Calculated properties

L12 Rh3Th | PBE0 | unit cell volume (4 atoms) 68.32 Å³
Ba2MnO6Ti (P4/mmm) | PET-OMat-S (machine-learned potential) (remark: not the ground state) | unit cell volume 129.8 Å³ | number of atoms in the cell 10 | volume per atom 12.98 Å³
KTlO2 (R-3m) | DFT-HSE06 | volume of the unit cell (hexagonal axes, Z = 3) 187.3 Å³ | volume per atom 15.61 Å³
Sr2TiSnO6 (P4mm) | MACE-MPA-0 (machine-learned potential) | volume of the conventional unit cell 131.4 Å³ | number of formula units Z 1
rutile O2Ti (P42/mnm) | DFT (LDA) | cell volume 60.63 Å³ | number of formula units Z 2
B8Cu16Ga6S32SnZn (P-4) | r²SCANh | unit cell volume 1050 Å³ | number of formula units Z 1
AlGe (Pnnm) | DFT-r2SCAN | cell volume (8 atoms) 171.2 Å³
tetragonal NiO6Sr2W | DFT-r2SCAN | cell volume 244.2 Å³ | number of formula units Z 2 | volume per atom 12.21 Å³
C9Cr2P4Si9 (R3m) | DFT-r2SCAN | cell volume V (hexagonal axes) 812.9 Å³ | number of atoms in the cell 72
N2NbV (Pmc21) | DFT-r2SCAN | volume of the conventional unit cell 77.76 Å³ | number of formula units Z 2
HfRe4Zr (P-3m1) | DFT-PBE | unit cell volume 209.4 Å³ | number of formula units Z 2
AgGaMgSe3 (I-42d) | r²SCAN+rVV10 | volume of the conventional unit cell (Z = 8) 1197 Å³
ZrTi2C3 (I4/mmm) | DFT-r2SCAN | cell volume (Z = 2) 134.7 Å³ | volume per atom 11.22 Å³
Sc5GeS5 (C2/m) | DFT-r2SCAN | unit-cell volume 436.7 Å³ | number of formula units Z 2 | volume per atom 19.85 Å³
LiBi3O4I2 (Amm2) | DFT-r2SCAN | unit cell volume 421.0 Å³ | number of formula units Z 2 | volume per atom 21.05 Å³
Ba2CuO4Pd (C2/m) | DFT-r2SCAN | volume of the unit cell (Z = 4) 541.1 Å³
FePt6Pd (I4/mmm) | MACE-MPA-0 (machine-learned potential) | volume of the conventional unit cell (Z = 2) 244.5 Å³
AlOs2V (Fm-3m) | DFT-PBE | volume of the conventional unit cell (Z = 4) 217.9 Å³ | volume per atom 13.62 Å³
IrRbSe2 (R3m) | TM | unit cell volume (hexagonal axes) 285.7 Å³ | number of formula units Z 3 | volume per atom 23.81 Å³
Nb2Se5 (I4/mmm) | RPBE | unit-cell volume 586.2 Å³ | number of atoms in the cell 14 | volume per atom 41.87 Å³
BeO5Sn2 (Cmcm) | DFT-HSE06 | unit-cell volume 372.2 Å³ | number of atoms in the cell 32
SSe3Sn4 (C2/m) | optB86b-vdW | volume of the unit cell (16 atoms) 422.5 Å³
AlB2-type TiB2 (P6/mmm) | DFT-PBE | cell volume V (3 atoms) 25.66 Å³
CdMg3Se4 (C2/m) | r²SCAN+rVV10 | unit cell volume (16 atoms) 335.0 Å³
GaInNa2Se4 (I-42m) | r²SCAN+D3(BJ)-ATM+SOC | unit cell volume 450.1 Å³ | number of atoms in the cell 16
SrAcGaTiO6 (P4/nmm) | PBE0 | unit cell volume (Z = 2) 240.6 Å³ | volume per atom 12.03 Å³
CoFe (P-3m1) | EAM (force field) | conventional cell volume (Z = 6) 136.4 Å³ | volume per atom 11.37 Å³
Co3LiMgSn3 (C2/m) | DFT-r2SCAN | cell volume V (Z = 4) 549.8 Å³ | volume per atom 17.18 Å³
Hg4Pb2S3Se3 (P1) | DFT-r2SCAN | volume of the unit cell 353.6 Å³ | number of atoms in the cell 12
Zr2TaC2N (P3m1) | DFT-r2SCAN | volume of the unit cell (Z = 1) 72.73 Å³
Sc3Pt (P63/mmc) | DFT-r2SCAN | unit cell volume (8 atoms) 160.3 Å³ | volume per atom 20.04 Å³
CaO6Sn2Sr (P4/mmm) | DFT-r2SCAN | unit-cell volume 132.4 Å³ | number of formula units Z 1 | volume per atom 13.24 Å³